First-principles data

[PBEsol+DMFT at 600 K with a fixed double counting] AuBe5-type ZrNi5 (F-43m, no. 216): magnetic ions' share of the states at the poorer edge of the gap by DMFT, taken as 0 if there is no gap or a wide band sets it = 0.00 %, electronic heat capacity coefficient by DMFT = 32.16 mJ/(mol K²) [expt.: Sommerfeld coefficient = 34.5 mJ/(mol K²) (AuBe5 type)]
[r2SCAN+DMFT at 600 K with a fixed double counting] V2RuN (P63/mmc): magnetic ions' share of the states at the poorer edge of the gap by DMFT, taken as 0 if there is no gap or a wide band sets it = 0.00 %, electronic heat capacity coefficient by DMFT = 6.32 mJ/(mol K²)
[r2SCAN+DMFT at 600 K with a fixed double counting] magnesium titanium nitride (MgTi4N5) (Immm, no. 71): magnetic ions' share of the states at the poorer edge of the gap by DMFT, taken as 0 if there is no gap or a wide band sets it = 0.00 %, electronic heat capacity coefficient by DMFT = 7.9 mJ/(mol K²)
[r2SCAN+DMFT at 600 K with a fixed double counting] hafnium titanium zinc nitride (HfTiZnN) (Cmcm, no. 63), double counting: fixed, bands: r2scan, kelvin: 600: magnetic ions' share of the states at the poorer edge of the gap by DMFT, taken as 0 if there is no gap or a wide band sets it = 0.00 %, electronic heat capacity coefficient by DMFT = 4.92 mJ/(mol K²)
[PBEsol+DMFT at 600 K with a fixed double counting] Ti3Sn intermetallic (Cmcm, no. 63): magnetic ions' share of the states at the poorer edge of the gap by DMFT, taken as 0 if there is no gap or a wide band sets it = 0.00 %, electronic heat capacity coefficient by DMFT = 10.96 mJ/(mol K²)